DFT results

At the MACE-MPA-0 (machine-learned potential) level, the (010) surface of Co3PdNi6 (space group P21/m) (5.2 Å film) shows a surface energy of 2.3 J m-2.
At the LDA level, the (100) surface of BaSrCdPBi (space group Cmc21) (9.2 Å film) (remark: doubtful: it includes the strain energy of another functional's geometry) shows a surface energy of 0.8 J m-2.